First-principles data

When LiVOF3 (P2_1) is calculated with r²SCAN+U, from the elastic constants, the longitudinal sound speed of a polycrystal is 5.21 km/s, the shear sound speed of a polycrystal is 3.14 km/s and the Debye temperature from the elastic constants is 439 K.